{"compound": "NaAg2AlF6", "space_group": "R-3, No. 148", "method": "DFT (r2SCAN)", "electron eff. mass (ab plane) [m_e]": 0.51, "electron effective mass along c [m_e]": 0.56}
{"compound": "FeGeSi30", "space_group": "P1, No. 1", "method": "DFT (r2SCAN)", "electron mass 2° off the [011] direction [m_e]": 0.62, "electron mass 22° off the [1−10] direction [m_e]": 1.3, "electron mass 15° off the [11−1] direction [m_e]": 2.6}